{"compound": "rhombohedral barium strontium oxide BaSr4O5", "space_group": "R3m", "method": "DFT-r2SCAN", "net moment [μB per formula unit]": 0.00}
{"compound": "Rb16CoFe15F48", "space_group": "Fmmm", "method": "r2SCAN+U", "total spin moment [μB/formula unit]": 1.00}
{"compound": "tetragonal titanium tantalum carbide Ti3TaC4", "space_group": "P4/mmm", "method": "DFT-r2SCAN", "total spin moment per formula unit [μB]": 0.00}
{"compound": "LiCu2F6", "space_group": "P42/mnm", "method": "DFT-r2SCAN", "net magnetic moment per formula unit [μB]": 0.00}
{"compound": "rhombohedral gallium tantalum telluride GaTa4Te8", "space_group": "R3m", "method": "DFT-r2SCAN", "remark": "the magnetic order is undecided", "total magnetic moment [μB per formula unit]": 1.00}
{"compound": "hexagonal Co2TaAl intermetallic", "space_group": "P6_3/mmc", "method": "DFT-r2SCAN", "total spin moment [μB per formula unit]": 0.00}
{"compound": "monoclinic silver zirconium oxide Ag2ZrO3", "space_group": "C2/m", "method": "DFT-HSE06", "net magnetic moment [μB/formula unit]": 0.00}
{"compound": "spinel MgTi2S4", "method": "DFT-r2SCAN", "remark": "the magnetic order is undecided", "total spin moment per formula unit [μB]": 2.00}